Al8BC5 (space group R-3m)
functional: DFT-r2SCAN
unscreened plasma energy of free electrons: 2.53 eV
least unscreened plasma energy over polarisations: 0.68 eV
lowest plasmon: 1.64 eV
width of clear window above plasmon: 0.00 eV
sunlight absorbed by an opaque piece: 69 %
daylight through a 10 nm film: 89 %

GaBP2 (space group P3m1)
functional: DFT-r2SCAN
volume: 15.8 Å³ per atom

Cs2TeAt6 (space group Fm-3m)
functional: r2SCAN+rVV10
energy above hull: 0.0 meV/atom
density: 6.43 g/cm³
formation energy with spin-orbit coupling: -0.730 eV/atom

MgAg2P2S6 (space group C2/c), at 300 K
functional: r2SCAN+rVV10
lattice thermal conductivity within one 100 nm grain (a): 1.5 W/(m K)
lattice thermal conductivity within one 100 nm grain (b): 1.4 W/(m K)
lattice thermal conductivity within one 100 nm grain (c): 0.45 W/(m K)

film of cubic LiBr(100) on hexagonal Si3N4(10-10)
functional: r2SCAN+rVV10
work of separation: 1.21 J/m²
shortest distance across: 1.87 Å
interface dipole: -1.56 eV

monoclinic ZrO2 (space group P2_1/c), Ca-for-Zr substitution complexed with a Cl-for-O substitution
functional: DFT-HSE06
remark: the host may rearrange around Ca_Zr–Cl_O(+1)
metastable transition level above valence band (+1/0): 1.51 eV
metastable transition level below conduction band (+1/0): 3.69 eV

Co4PrAs12 (space group Im-3)
functional: DFT-r2SCAN
volume: 17.1 Å³ per atom

KCN (space group Pmmn)
functional: vdW-DF2
bulk modulus: 18 GPa
observed: KCN (NaCl type, Fm-3m): bulk modulus = 14.3 GPa

SrCuGe2 (space group Cmcm)
functional: DFT-r2SCAN
states at the Fermi level: 0.32 per eV per atom

film of hexagonal AuSn(10-10) on orthorhombic BaPdS2(110)
functional: r2SCAN+rVV10
remark: this method failed a lab check: work of separation
work of separation: 0.73 J/m²

AgPd2F6 (space group P42/mnm)
functional: r2SCAN shifted to the HSE06 gap
refractive index at long wavelengths: 2.82
electronic permittivity: 7.95
refractive index at 589 nm: 2.62
birefringence at long wavelengths: 0.286
birefringence at 589 nm: 0.363
onset of direct absorption at 1 per μm: 1.28 eV

Al3MgLiH12 (space group P2_1/c)
functional: DFT-r2SCAN
mean Bader charge (Li): 0.90 e
mean Bader charge (Mg): 1.69 e
mean Bader charge (Al): 2.31 e
mean Bader charge (H): -0.79 e

Ti2Ga2O7 (space group P2_1/c)
functional: DFT-r2SCAN
bulk modulus: 87 GPa

Ca3SrGe2(110) surface (space group Pmc2_1), 8.5 Å film
functional: HSEsol+SOC
surface electron affinity: 2.17 eV

W3N5 (space group Cmcm)
functional: DFT-r2SCAN
density: 11.22 g/cm³
energy above competing phases: 291 meV/atom
cohesive energy: 6.22 eV/atom
states at Fermi level: 0.16 per eV per atom
observed: W0.6N (alloy, δ_H^IV, P63): density = 10.63 g/cm³ (film, X-ray density from approximate composition)

OsLiCl6 (space group R-3m), at 1 GPa
functional: AM05
remark: doubtful: the cells may be in different spin or electronic states, so their differences needn't come from the stated change
net magnetic moment: 0.37 μB per atom

Gd2BO3F3 (space group P2_1/c)
functional: r2SCAN shifted to the HSE06 gap
refractive index at long wavelengths: 1.68
electronic permittivity: 2.83
refractive index at 589 nm: 1.69
birefringence at long wavelengths: 0.026
birefringence at 589 nm: 0.026
Abbe number: 91

SnIn2Sr5 (space group I4/mcm)
functional: DFT-r2SCAN
electrons per atom (filled shells, Sn 5p): 4.3
band centre from the Fermi level (filled shells, Sn 5p): -1.23 eV

Rh4RaO8 (space group R-3m)
functional: DFT-r2SCAN
field gradient Vzz (Ra): -40.6 ×10²¹ V/m²
field gradient's asymmetry (Ra): 0.00

EuAsO4 (space group I41/amd)
functional: DFT-r2SCAN
nearest neighbours (As–O): 1.69 Å
nearest neighbours (Eu–O): 2.36 Å

Ba3FeUS6 (space group R-3c)
functional: r2SCAN+rVV10
energy above hull: 0.0 meV/atom
cohesive energy: 5.28 eV/atom
density: 5.32 g/cm³
formation energy with spin-orbit coupling: -1.998 eV/atom

Bi2Sr2O5 (space group Pnma), conduction-band electrons
functional: r2SCAN + spin-orbit coupling
Seebeck coefficient at 300 K (doping 1e+18 per cm³): -595 μV/K
Seebeck coefficient at 300 K (doping 1e+19 per cm³): -398 μV/K
Seebeck coefficient at 300 K (doping 1e+20 per cm³): -211 μV/K
Seebeck coefficient at 300 K (doping 1e+21 per cm³): -56 μV/K

Ag3Zr2Ge (space group Pmm2)
functional: DFT-r2SCAN
density of states within about 0.2 eV of the Fermi level: 0.385 states/eV per atom

AlLaBa2S5 (space group Cmc2_1), at 300 K
functional: r2SCAN+rVV10
lattice thermal conductivity: 2.2 W/(m K)
isotopically pure lattice thermal conductivity: 2.3 W/(m K)
lattice thermal conductivity in 100 nm grains: 1.6 W/(m K)
lattice thermal diffusivity: 1.6 mm²/s
isochoric heat capacity: 1.40 MJ/(m³ K)
heat capacity weighted anharmonic linewidth percent of frequency: 1.7